Calculated properties

formula, symmetry, theory, heat capacity at constant volume (50 K) [J/(mol K)], heat capacity at constant volume (100 K) [J/(mol K)], heat capacity at constant volume (200 K) [J/(mol K)], heat capacity at constant volume (298 K) [J/(mol K)], heat capacity at constant volume (600 K) [J/(mol K)], heat capacity at constant volume (1000 K) [J/(mol K)], experiment
Er1 Ge1 Li1, P6̄2m, DFT-r2SCAN, 21.3, 42.0, 60.9, 67.5, 72.9, 74.1, -
CsLiCrO4, P21/c, DFT-r2SCAN, 44.8, 71.4, 107.8, 129.5, 158.2, 168.0, -
O5 Sb2 Sr2, Pnma, DFT-r2SCAN, 48.6, 104.4, 161.1, 187.2, 213.3, 220.5, -
Nb4SiTe4, Pbam, r2SCAN+rVV10, 65.7, 137.7, 190.8, 207.0, 219.6, 223.2, -
Al1 As2 Li3 Mo2 O14, P1̄, DFT-r2SCAN, 46, 152, 306, 392, 495, 528, -
Ba3 Cu2 Ho2 O10 Pt1, C2/m, DFT-r2SCAN, 83, 189, 315, 373, 427, 441, -
Ca2 O6 Pt1 Rh1, C2/m, DFT-r2SCAN, 19, 67, 147, 190, 232, 243, -
Al1 Li1 Na2 P2, Cmce, DFT-r2SCAN, 24.0, 67.8, 114.6, 131.4, 144.6, 147.6, -
Cu1 La2 O12 Se4, P2₁/c, DFT-r2SCAN, 89, 188, 302, 365, 437, 460, -
MoRu3, P63/mmc, DFT-r2SCAN, 18.8, 59.2, 86.8, 93.6, 98.0, 99.2, -
Fe3ZnC, R-3m, DFT-r2SCAN, 20.0, 57.0, 89.0, 103.0, 118.0, 122.0, -
N2 Sc1 Ti1, R3̄m, DFT-r2SCAN, 3.2, 19.6, 54.0, 73.2, 92.0, 96.8, -
MgTiRhGa, F-43m, DFT-r2SCAN, 20.4, 53.2, 81.6, 90.8, 97.2, 98.8, -
Li8 Nb1 O6, P1̄, DFT-r2SCAN, 15, 74, 196, 268, 342, 362, -
Cu1 O7 S2, P1̄, DFT-r2SCAN, 33, 72, 124, 159, 211, 233, -
Cu1 Sb3 Ti5, P6₃/mcm, DFT-r2SCAN, 51.3, 130.5, 192.6, 208.8, 220.5, 223.2, -
Ba2 Ni1 O6 Ru1, R3̄m, r2SCAN+U, 47, 105, 175, 207, 237, 245, -
Hf1 N3 P1, C2/c, DFT-r2SCAN, 11.0, 27.0, 57.0, 78.0, 107.0, 117.5, -
TiO₂-II, Pbcn, DFT-r2SCAN, 3.9, 16.8, 41.7, 55.2, 68.7, 72.6, "TiO2 (rutile, P42/mnm): heat capacity = 55.02 J/(mol K) (298 K)"
C6 Cd2 N6 Ru1, P3̄1m, DFT-r2SCAN, 60, 128, 218, 264, 315, 342, -
post-perovskite CaRuO₃, -, DFT-r2SCAN, 8.0, 33.0, 75.0, 96.5, 116.5, 121.5, -
Ca1 Mg6 O8 Zn1, P4/mmm, DFT-r2SCAN, 16, 96, 242, 310, 373, 389, -
laihunite (Fe₃Si₂O₈), -, r2SCAN+U, 21, 78, 169, 222, 289, 309, -
Ti3Ta2C4, C2/m, DFT-r2SCAN, 18.0, 57.6, 121.5, 161.1, 204.3, 216.9, -
Cl3 N3 Ti1, P1̄, r2SCAN+rVV10, 39.9, 79.1, 118.3, 136.5, 156.1, 165.2, -
Co1 La1 O4 Sr1, Cmcm, r2SCAN+U, 21.7, 64.4, 118.3, 142.8, 165.2, 170.8, -
Cu1 F6 Rh1 Zn1, P4₂nm, DFT-r2SCAN, 39.6, 100.8, 168.3, 194.4, 216.0, 221.4, -
SrCoRuO6, P312, r2SCAN+U, 27.9, 65.7, 127.8, 165.6, 206.1, 217.8, -
As3 S1 Sc4, Cmmm, DFT-r2SCAN, 34.4, 108.0, 168.0, 184.8, 196.0, 198.4, -
NaCl-type HoBi, -, r2SCAN+rVV10, 29.0, 42.8, 48.0, 49.0, 49.6, 49.8, -
La1 Sn2, Cmmm, DFT-r2SCAN, 42.0, 63.3, 71.7, 73.5, 74.4, 74.7, -
B4 Ca1 O12 Sc3, R32, DFT-r2SCAN, 40, 132, 258, 328, 430, 470, -